Simulation summary

Zr6Co4AgAu (I4/mmm) by PBEsol -> unit cell volume (24 atoms) 400.6 Å³
Cu2Al3 (P63/mmc) by r²SCAN -> unit cell volume 155.2 Å³, number of atoms in the cell 10, volume per atom 15.52 Å³